When KPrP<sub>4</sub>O<sub>12</sub> in C2/c is calculated with r2SCAN meta-GGA, the shear modulus of elasticity is 26.0 GPa, the Young's modulus (Y) is 60.4 GPa, the Poisson ratio (ν) is 0.16, the crystallographic density D<sub>x</sub> is 3.31 g/cm3, the B is 28.8 GPa and the universal elastic anisotropy (A<sub>U</sub>) is 0.59. We ran r2SCAN meta-GGA on V<sub>4</sub>NiRu<sub>5</sub> in P4/mmm and found that its number of 3d electrons per vanadium atom in filled states is 3.8, its occupied V 3d band center relative to the Fermi level is -2.75 eV, its number of 3d electrons per nickel atom in filled states is 8.8, its occupied Ni 3d band center relative to the Fermi level is -1.76 eV, its number of 4d electrons per ruthenium atom in filled states is 7.3 and its occupied Ru 4d band center relative to the Fermi level is -3.39 eV.